compound & symmetry & functional & result \\
\hline
Fe4NiMgO8 & R3m & rigid-ion Morse (force field) & unit cell volume (hexagonal axes, Z = 3) 425.4 Å³ \\
Ge & - & GFN1-xTB (tight binding) & unit cell volume (8 atoms) 195.1 Å³ \\
SrCa$_3$Sb$_8$ & Cm, monoclinic & PET-OMat-S (machine-learned potential) & unit cell volume 720.7 Å³; number of formula units Z 2 \\
VNiSi & Pnma, orthorhombic & MACE-MPA-0 (machine-learned potential) & unit cell volume 146.0 Å³; number of formula units Z 4 \\
Hg$_3$CrS$_2$F$_6$ & P$\bar{3}$m1, trigonal & r2SCAN+rVV10 & unit cell volume 213.7 Å³; number of formula units Z 1 \\
LaIrGe$_2$ & Cmcm, orthorhombic & GGA-PBEsol & unit cell volume 325.9 Å³; number of atoms in the cell 16 \\
MgBeZn$_2$Te$_4$ & P3m1, trigonal & MS1 & unit cell volume (8 atoms) 226.8 Å³ \\
Ru$_2$Co & C2/c, monoclinic & r2SCAN+rVV10 & unit cell volume 150.2 Å³; number of formula units Z 4 \\
KInS2 & C2/c & SCAN & unit cell volume 1796 Å³; number of atoms in the cell 64 \\
4Ha-TaSe$_2$ & - & optB86b-vdW & unit cell volume (12 atoms) 262.6 Å³; volume per atom 21.88 Å³ \\
Sr$_4$Bi$_2$PN & Amm2, orthorhombic & MACE-MPA-0 (machine-learned potential) & unit cell volume (16 atoms) 504.9 Å³; volume per atom 31.56 Å³ \\
InGaPSb & P3m1, trigonal & GGA-PBEsol & unit cell volume 107.7 Å³; number of formula units Z 1 \\
TaNb2MoCo8 & P3m1 & GGA-PBE & unit cell volume 151.5 Å³; number of atoms in the cell 12; volume per atom 12.62 Å³ \\
TiTaNi$_6$ & P$\bar{6}$m2, hexagonal & r²SCAN & unit cell volume 93.68 Å³; number of formula units Z 1 \\
ScZr8Bi & Cmmm & r2SCAN+rVV10 & unit cell volume (Z = 2) 463.4 Å³ \\
ZnV$_2$O$_6$ & P$\bar{1}$, triclinic & r2SCAN+U & unit cell volume (Z = 3) 301.1 Å³; volume per atom 11.15 Å³ \\
Cd3InGa2Sb3S3 & Cm & HSE & unit cell volume (24 atoms) 678.9 Å³ \\
Ag$_8$CuIn$_3$ & P3m1, trigonal & optB88-vdW & unit cell volume (Z = 1) 231.3 Å³ \\
CeHg$_2$ & P6/mmm, hexagonal & GGA-PBE & unit cell volume 76.35 Å³; number of formula units Z 1 \\
InRuO$_3$ & P2$_1$/c, monoclinic & r²SCAN & unit cell volume 227.2 Å³; number of formula units Z 4 \\
KY$_2$Zr$_3$N$_6$ & P$\bar{3}$m1, trigonal & r2SCAN+rVV10 & unit cell volume 166.1 Å³; number of formula units Z 1; volume per atom 13.84 Å³ \\
K$_2$AgVS$_4$ & Fddd, orthorhombic & B3LYP & unit cell volume (Z = 8) 1837 Å³; volume per atom 28.70 Å³ \\
Cs$_2$KFe$_2$O$_4$ & Cc, monoclinic & PBE+U & unit cell volume 692.6 Å³; number of atoms in the cell 36 \\
Rh$_2$Pd$_3$ & I4/mmm, tetragonal & PET-OMat-S (machine-learned potential) & unit cell volume (10 atoms) 147.8 Å³; volume per atom 14.78 Å³ \\
CaCu$_2$SiO$_4$ & I$\bar{4}$2m, tetragonal & r²SCAN & unit cell volume 185.7 Å³; number of formula units Z 2; volume per atom 11.61 Å³ \\
BaCaTi$_2$O$_6$ & P4/mmm, tetragonal & GGA-PBEsol & unit cell volume (10 atoms) 119.8 Å³ \\
Nd$_4$Cd$_{15}$S$_{21}$ & P31m, trigonal & r²SCAN & unit cell volume 1059 Å³; number of atoms in the cell 40 \\
Zr2S2SeTe & P3m1 & r2SCAN+D3(BJ) & unit cell volume 152.0 Å³; number of atoms in the cell 6 \\
CsCo$_2$P$_2$ & I4/mmm, tetragonal & GGA-PBEsol & unit cell volume 189.3 Å³; number of atoms in the cell 10; volume per atom 18.93 Å³ \\
Li2Ti3O6 & C2/m & r²SCAN & unit cell volume 219.1 Å³; number of atoms in the cell 22 \\
Fe$_2$IrPt & I4/mmm, tetragonal & r²SCAN & unit cell volume (Z = 2) 108.8 Å³; volume per atom 13.60 Å³ \\
Sc$_2$AlGaO$_6$ & Cm, monoclinic & SevenNet-l3i5 (machine-learned potential) & unit cell volume (20 atoms) 237.2 Å³ \\